Calculated properties

At the PBEsol level, GaBNP [#156] ((0001) biaxial strain, ε = -1.5%) shows a bulk modulus of 185 GPa. According to r2SCAN, Hf3Ta3Rh8B6 [Pm-3m] (no spin) has a density of 10.69 g cm⁻³, an E$_{coh}$ of 6.10 eV atom⁻¹ and a Fermi-level density of states of 0.699 per eV per atom. According to r2SCAN, Cd$_2$MgP$_2$ [#164] has a density of 5.02 g cm⁻³, an energy relative to competing phases of 59 meV atom⁻¹ and an E$_{coh}$ of 2.44 eV atom⁻¹. According to r2SCAN+rVV10, a (100) slab of Pb$_2$BaO$_5$ [#15] has a surface ionisation energy of 6.3 eV. At the PBEsol level, Al3AsSb2 [P3m1] (-1.5% uniaxial strain along [0001]) shows a volume of 27 A^3/atom. At the r2SCAN+rVV10 level, Ta$_3$CN [#62] (spin polarisation off) shows a volume of 12 A^3/atom. At the r2SCAN level, Li3MgNi4O8 [R-3m] shows an energy relative to competing phases of 26 meV atom⁻¹ and a Fermi-level density of states of 0.11 per eV per atom. According to r2SCAN, ZrPbS$_3$ [#62] has an electronic dielectric constant of 10.77, a wavenumber of the lowest optical phonon at the Γ point of 30 cm⁻¹, a max. Gamma-point phonon frequency (incl. LO/TO splitting) of 399 cm⁻¹ and an average frequency ω$_{avg}$ of the polar lattice vibrations of 85 cm⁻¹.